Calculated properties

tetragonal Ba2HfSe4 (space group I4/mmm, tetragonal) by DFT-PBEsol → volume of the unit cell (Z = 2) 421.4 Å³
HfPtSi2 (space group Pmc21) by DFT-PBE → conventional cell volume (Z = 2) 133.4 Å³
monoclinic LiNiRuO4 (space group C2, monoclinic) by r2SCAN+U → volume of the conventional unit cell 290.6 Å³, number of formula units Z 4, volume per atom 10.38 Å³
Ga7AlN8 (space group R3m) by DFT-r2SCAN → cell volume V (hexagonal axes) 540.3 Å³, number of formula units Z 3, volume per atom 11.26 Å³